First-principles data

hexagonal La$_{3}$CuSnS$_{7}$ [P6$_{3}$, No. 173] was studied in r2SCAN meta-GGA, where its C$_{v}$(50 K) equals 85 J/(mol K), its C$_{v}$(100 K) equals 176 J/(mol K), its C$_{v}$(200 K) equals 253 J/(mol K), its C$_{v}$(298 K) equals 276 J/(mol K), its C$_{v}$(600 K) equals 293 J/(mol K) and its C$_{v}$(1000 K) equals 298 J/(mol K).
Within PBEsol+DMFT, rhombohedral Ta$_{2}$TiNb$_{3}$ [R-3m, No. 166] (using the Ta$_{2}$Nb$_{3}$V cell parameters) is found to have an electronic specific-heat coefficient γ of 18.150 mJ/(mol K²).
Within r2SCAN meta-GGA, chalcopyrite ZnSnP2 [I-42d] is found to have an average atomic volume at 300 K of 22.77 A^3/atom, a mass density at 300 K of 4.49 g/cc, a static-lattice bulk modulus of 74 GPa, a B(0 K) of 72 GPa, a B(300 K) of 71 GPa and a Cp at 300 K of 90.0 J/(mol K). Measurements on it find a density of 4.53 g/cm³ (chalcopyrite, from lattice constants) and a bulk modulus of 69.4 GPa (chalcopyrite, 298 K).
Within r2SCAN meta-GGA, monoclinic Ti$_{5}$TaC$_{5}$ [C2/m, No. 12] is found to have a formation energy relative to the convex hull of 26 meV atom⁻¹, a cohesion energy of 7.25 eV atom⁻¹, a DOS at E$_{F}$ of 0.34 per eV per atom, a bare Sommerfeld coefficient of 8.7 mJ/(mol K²), a theoretical density of 6.45 g/cc and an energy of formation including the spin-orbit interaction of -0.934 eV atom⁻¹.
Within r2SCAN meta-GGA, orthorhombic Ti$_{2}$NiC [Cmcm, No. 63] is found to have a formation energy relative to the convex hull of 78 meV atom⁻¹, a cohesion energy of 6.06 eV atom⁻¹, a DOS at E$_{F}$ of 0.42 per eV per atom, a bare Sommerfeld coefficient of 4.00 mJ/(mol K²) and a theoretical density of 5.71 g/cc.
Within r2SCAN, harmonic, cubic Sc$_{2}$PtZn [Fm-3m, No. 225] is found to have an upper edge divided by lower edge of the lowest-frequency gap in the r2SCAN phonon spectrum (set to 1 without a gap) of 1.08, a zero-point energy (r2SCAN) of 27.2 meV atom⁻¹ and a phonon entropy at 298 K calculated with r2SCAN of 153.6 J/(mol K).
Within r2SCAN meta-GGA, tetragonal La$_{9}$AlSn$_{2}$ [P4/mmm, No. 123] is found to have a formation energy relative to the convex hull of 13 meV atom⁻¹, a cohesion energy of 4.24 eV atom⁻¹, a DOS at E$_{F}$ of 1.25 per eV per atom, a bare Sommerfeld coefficient of 35.3 mJ/(mol K²), a theoretical density of 6.59 g/cc and an energy of formation including the spin-orbit interaction of -0.443 eV atom⁻¹.
Within r2SCAN meta-GGA, monoclinic Ti$_{8}$TaBi$_{2}$ [C2/m, No. 12] is found to have a formation energy relative to the convex hull of 21 meV atom⁻¹, a cohesion energy of 4.66 eV atom⁻¹, a DOS at E$_{F}$ of 0.61 per eV per atom, a bare Sommerfeld coefficient of 15.9 mJ/(mol K²), a theoretical density of 7.99 g/cc and an energy of formation including the spin-orbit interaction of -0.095 eV atom⁻¹.
Within PET-MAD, harmonic, on a structure that the potential relaxed and DFT didn't, orthorhombic Ge$_{2}$S$_{3}$F$_{2}$ [C222$_{1}$, No. 20] is found to have a first phononic band gap edge ratio from a machine-learned interatomic potential (upper/lower, 1 when there is no gap) of 1.23, a zero-point energy from a machine-learned potential of 48.5 meV atom⁻¹ and a vibrational contribution to the entropy at T = 298 K (ML potential) of 191.8 J/(mol K).
cubic La$_{6}$Zn$_{23}$Ge [Fm-3m, No. 225] was studied in r2SCAN meta-GGA, where its formation energy relative to the convex hull equals 60 meV atom⁻¹, its cohesion energy equals 2.39 eV atom⁻¹, its DOS at E$_{F}$ equals 0.37 per eV per atom, its bare Sommerfeld coefficient equals 26.4 mJ/(mol K²) and its theoretical density equals 7.01 g/cc.
Within PBEsol+DMFT, NbW4 [I4/mmm] is found to have an electronic specific-heat coefficient γ of 3.735 mJ/(mol K²).
Within PBEsol+DMFT, VZrTa2Ge2 [I4mm] is found to have an electronic specific-heat coefficient γ of 12.684 mJ/(mol K²).